| compound | space group | experiment | functional | result |
|---|---|---|---|---|
| C₈H₂₀N₂O₂Sn | Aea2 | - | r2SCAN+rVV10 | electron effective mass m_e* along the a direction 1.3 m_0; electron mass parallel to the c-axis 1.9 m_0; electron effective mass along b 2.1 m_0 |
| PbCm₂Br₂ | P3̄m1 | - | r2SCAN+rVV10 | m_e* in the ab plane 0.32 m_0; electron mass parallel to the c-axis 0.90 m_0 |
| Br1 Cl1 N2 | C2/c | - | r2SCAN+rVV10 | effective electron mass m*_e (∥ [101]) 4.0 m_0; electron effective mass along b 29 m_0; m_e* (27° from [100]) 40 m_0 |
| Al1 O4 W1 | C2/m | - | r2SCAN+U | electron effective mass along a direction 18° from [001] 2.5 m_0; effective mass of electrons at an angle of 18° to the normal of the (100) plane 4.6 m_0; electron effective mass along b 6.0 m_0 |
| C5H5BO4 | P21/c | - | r2SCAN+rVV10 | m_e* (11° from [100]) 6.5 m_0; effective mass of electrons at an angle of 11° to the normal of the ab plane 10 m_0; electron effective mass along b 25 m_0 |
| Br8 Cd2 Mn1 Tl1 | P1̄ | - | r2SCAN+U+rVV10 | electron m* at 18° relative to [11̄1] 1.4 m_0; electron m* at 11° relative to [110] 6.0 m_0; electron m* at 14° relative to [11̄1̄] 24 m_0 |
| Bi2 Li4 O5 | P1̄ | - | DFT-r2SCAN | m_e* at 5° from b 1.1 m_0; effective mass of electrons at an angle of 15° to the normal of the ab plane 1.2 m_0; m_e* (20° from [100]) 4.0 m_0 |
| Cs1 Mo2 O8 Tl1 | P3̄m1 | - | DFT-r2SCAN | m_e* in the ab plane 5.9 m_0 |
| K4 O4 Re1 | C2/m | - | DFT-r2SCAN | effective mass of electrons at an angle of 18° to the normal of the ab plane 6.6 m_0; electron effective mass along b 19 m_0; m_e* (18° from [100]) 31 m_0 |
| C2 O6 Th1 | C2/c | - | DFT-r2SCAN | electron effective mass along b 6.0 m_0; effective mass of electrons at an angle of 8° to the normal of the (100) plane 7.2 m_0; electron effective mass along a direction 8° from [001] 12 m_0 |
| Ag2 As1 Li1 O4 | I4̄ | - | DFT-r2SCAN | m_e* in the ab plane 0.38 m_0; electron mass parallel to the c-axis 0.42 m_0 |
| Cr2 K2 Np1 S6 | C2/m | - | DFT-r2SCAN | electron effective mass along b 0.97 m_0; electron effective mass m_e* along the a direction 0.97 m_0; effective electron mass along c* 6.5 m_0 |
| As3 Sb1 Si2 Zn2 | C2 | - | DFT-r2SCAN | electron effective mass along b 0.16 m_0; electron effective mass along a direction 22° from [001] 0.16 m_0; effective mass of electrons at an angle of 22° to the normal of the (100) plane 0.21 m_0 |
| Ag(NH3)2F·2NH3 | Pnna | - | r2SCAN+rVV10 | electron effective mass along b 0.47 m_0; electron effective mass m_e* along the a direction 0.75 m_0; electron mass parallel to the c-axis 1.3 m_0 |
| ZnSe | P42/mnm | ZnSe (F-43m): electron mass = 0.16 m_e (zone-centre band edge, estimated for 0 K); ZnSe (zincblende): electron mass = 0.17 m_e (density-of-states) | DFT-r2SCAN | m_e* in the ab plane 0.15 m_0; electron mass parallel to the c-axis 0.13 m_0 |
| C₅H₄N₂O₅Pb | P2₁/c | - | r2SCAN+rVV10 | electron effective mass along a direction 9° from [001] 1.6 m_0; electron effective mass along b 2.0 m_0; effective mass of electrons at an angle of 9° to the normal of the (100) plane 5.2 m_0 |
| As2 F2 O1 Sr2 Ti2 | I4/mmm | - | DFT-r2SCAN | m_e* in the ab plane 0.62 m_0 |
| Cr1 Nb1 O6 Ti1 | P4₂nm | - | r2SCAN+U | m_e* in the ab plane 1.7 m_0; electron mass parallel to the c-axis 1.1 m_0 |
| Cs2 F4 O2 Ru1 | C2/m | - | DFT-r2SCAN | electron effective mass along b 3.1 m_0; effective mass of electrons at an angle of 7° to the normal of the ab plane 22 m_0 |
| Cl5 S1 Ta1 Tl2 | I4mm | - | r2SCAN+rVV10 | m_e* in the ab plane 1.1 m_0; electron mass parallel to the c-axis 9.5 m_0 |
| Bi6 Mn1 Te10 | R3̄m | - | r2SCAN+rVV10 | m_e* in the ab plane 0.17 m_0; electron mass parallel to the c-axis 3.4 m_0 |
| Cl8 K3 Mg2 Na1 | P3̄m1 | - | r2SCAN+rVV10 | m_e* in the ab plane 0.46 m_0; electron mass parallel to the c-axis 0.43 m_0 |
| F11 O1 V3 | P2₁ | - | r2SCAN+U+rVV10 | electron effective mass m_e* along the a direction 12 m_0; electron effective mass along b 14 m_0 |
| Cs1 S4 Ti1 Y1 | P2₁/m | - | r2SCAN+rVV10 | electron effective mass along b 1.1 m_0; m_e* (8° from [100]) 5.0 m_0; effective mass of electrons at an angle of 8° to the normal of the ab plane 12 m_0 |
| Cd1 Ge1 K2 Te4 | I4̄2m | - | r2SCAN+rVV10 | m_e* in the ab plane 0.32 m_0; electron mass parallel to the c-axis 0.33 m_0 |
| Br7 Mo1 Na3 | Cm | - | r2SCAN+U+rVV10 | electron effective mass along b 6.1 m_0; electron effective mass m_e* along the a direction 9.0 m_0 |
| Ge1 Te4 Zn2 | I4̄2m | - | r2SCAN+rVV10 | m_e* in the ab plane 0.44 m_0; electron mass parallel to the c-axis 0.57 m_0 |
| Au1 F4 Li1 | C2/c | - | DFT-r2SCAN | effective mass of electrons at an angle of 15° to the normal of the (100) plane 2.0 m_0; electron effective mass along b 6.6 m_0; electron effective mass along a direction 15° from [001] 7.1 m_0 |
| Cr1 Mn1 O6 W1 | P1̄ | - | r2SCAN+U | electron m* at 22° relative to [101] 2.2 m_0; electron m* at 23° relative to [11̄1̄] 4.6 m_0; electron m* at 25° relative to [111̄] 20 m_0 |
| Nb2 O13 Se4 | Pc | - | DFT-r2SCAN | electron effective mass along a direction 3° from [001] 0.78 m_0; electron effective mass along b 5.5 m_0; effective mass of electrons at an angle of 3° to the normal of the (100) plane 6.8 m_0 |
| HgInVCl6 | C2 | - | r2SCAN+U+rVV10 | electron effective mass along b 7.5 m_0; effective mass of electrons at an angle of 6° to the normal of the (100) plane 19 m_0 |
| O9 Ra3 Yb4 | R32 | - | DFT-r2SCAN | m_e* in the ab plane 34 m_0 |